formula & space group & method & result \\
\hline
HfCuGe2 & P4/nmm & r²SCAN & elastic constant (C11) 221 GPa; elastic constant (C12) 91.8 GPa; elastic constant (C13) 93.1 GPa; elastic constant (C33) 187 GPa; elastic constant (C44) 92.7 GPa; elastic constant (C66) 95.8 GPa \\
Zr3Au4Al2 & C2/m & r²SCAN & elastic constant (C11) 209 GPa; elastic constant (C12) 106 GPa; elastic constant (C13) 101 GPa; elastic constant (C22) 267 GPa; elastic constant (C23) 102 GPa; elastic constant (C33) 190 GPa \\
double perovskite La2CuIrO6 & P-1 & r²SCAN & elastic constant (C45) 0.7 GPa; elastic constant (C46) -5.5 GPa; elastic constant (C56) -1.4 GPa \\
monoclinic vanadium oxytrifluoride (VOF₃) & #8 & r2SCAN+rVV10 & elastic constant (C46) 1.9 GPa \\
cubic MgPdPtGa & #216 & r²SCAN & elastic constant (C11) 151 GPa; elastic constant (C12) 150 GPa; elastic constant (C44) 72.1 GPa \\
Sr3Cu2Fe2O5S2 & I4/mmm & r²SCAN & elastic constant (C11) 185 GPa; elastic constant (C12) 106 GPa; elastic constant (C13) 67.5 GPa; elastic constant (C33) 129 GPa; elastic constant (C44) 56.2 GPa; elastic constant (C66) 77.8 GPa \\
monoclinic CaAsP & #9 & r²SCAN & elastic constant (C11) 126 GPa; elastic constant (C12) 33.0 GPa; elastic constant (C13) 26.1 GPa; elastic constant (C22) 84.6 GPa; elastic constant (C23) 18.7 GPa; elastic constant (C33) 68.0 GPa \\
orthorhombic Ni₃Cu & #47 & r²SCAN & elastic constant (C44) 128 GPa; elastic constant (C55) 52.8 GPa; elastic constant (C66) 129 GPa \\
monoclinic La₄RhCu & #11 & r²SCAN & elastic constant (C46) -2.9 GPa \\
rhombohedral CaTiSb₂ & #166 & r2SCAN+rVV10 & elastic constant (C11) 100 GPa; elastic constant (C12) 32.1 GPa; elastic constant (C13) 48.7 GPa; elastic constant (C33) 94.5 GPa; elastic constant (C44) 50.0 GPa; elastic constant (C14) 22.1 GPa \\
orthorhombic TbPdGa₂ & #63 & r²SCAN & elastic constant (C11) 187 GPa; elastic constant (C12) 69.4 GPa; elastic constant (C13) 94.8 GPa; elastic constant (C22) 182 GPa; elastic constant (C23) 61.9 GPa; elastic constant (C33) 153 GPa \\
tetragonal Sc₃NiRu₂ & #123 & r²SCAN & elastic constant (C11) 264 GPa; elastic constant (C12) 75.0 GPa; elastic constant (C13) 79.6 GPa; elastic constant (C33) 250 GPa; elastic constant (C44) 49.7 GPa; elastic constant (C66) 53.3 GPa \\
monoclinic Mg₄Ga₅ & #12 & r²SCAN & elastic constant (C44) 23.9 GPa; elastic constant (C55) 25.6 GPa; elastic constant (C66) 21.9 GPa; elastic constant (C15) -5.1 GPa; elastic constant (C25) 8.9 GPa; elastic constant (C35) 4.5 GPa \\
monoclinic MgMnO(PO₄) & #9 & r2SCAN+U and HSE06 & elastic constant (C11) 163 GPa; elastic constant (C12) 100 GPa; elastic constant (C13) 67.6 GPa; elastic constant (C22) 184 GPa; elastic constant (C23) 99.3 GPa; elastic constant (C33) 199 GPa \\
monoclinic LaSb₃Te₆ & #11 & r2SCAN+rVV10 & elastic constant (C44) 8.6 GPa; elastic constant (C55) 7.5 GPa; elastic constant (C66) 22.1 GPa; elastic constant (C15) 1.8 GPa; elastic constant (C25) 3.4 GPa; elastic constant (C35) -1.6 GPa \\
monoclinic Sr₂BiRuO₆ & #14 & r²SCAN & elastic constant (C46) 7.7 GPa \\
triclinic Mg₃In₂Ga₂ & #2 & r²SCAN & elastic constant (C45) -2.6 GPa; elastic constant (C46) -2.0 GPa; elastic constant (C56) 0.1 GPa \\
monoclinic CaNi(SO₄)₂ & #12 & r2SCAN+U & elastic constant (C46) -4.6 GPa \\
orthorhombic SrCu₂ZnGa & #44 & r²SCAN & elastic constant (C11) 103 GPa; elastic constant (C12) 34.3 GPa; elastic constant (C13) 66.0 GPa; elastic constant (C22) 109 GPa; elastic constant (C23) 52.7 GPa; elastic constant (C33) 86.4 GPa \\
orthorhombic ZnAlCrS₄ & #74 & r²SCAN & elastic constant (C11) 171 GPa; elastic constant (C12) 42.1 GPa; elastic constant (C13) 71.9 GPa; elastic constant (C22) 171 GPa; elastic constant (C23) 72.1 GPa; elastic constant (C33) 142 GPa \\
orthorhombic MgPdIn₂ & #63 & r²SCAN & elastic constant (C44) 30.4 GPa; elastic constant (C55) 55.4 GPa; elastic constant (C66) 33.7 GPa \\
monoclinic RbLi₇Si₂O₈ & #12 & r²SCAN & elastic constant (C44) 43.1 GPa; elastic constant (C55) 37.2 GPa; elastic constant (C66) 41.0 GPa; elastic constant (C15) 9.0 GPa; elastic constant (C25) 2.1 GPa; elastic constant (C35) -7.2 GPa \\
Cu4SiP10 & R3m & r²SCAN & elastic constant (C11) 181 GPa; elastic constant (C12) 45.4 GPa; elastic constant (C13) 29.7 GPa; elastic constant (C33) 203 GPa; elastic constant (C44) 55.8 GPa; elastic constant (C14) 16.4 GPa \\
triclinic Ba₂CoF₆ & #2 & r2SCAN+U & elastic constant (C24) -0.5 GPa; elastic constant (C25) 0.0 GPa; elastic constant (C26) 0.0 GPa; elastic constant (C34) -0.3 GPa; elastic constant (C35) 0.3 GPa; elastic constant (C36) -0.7 GPa \\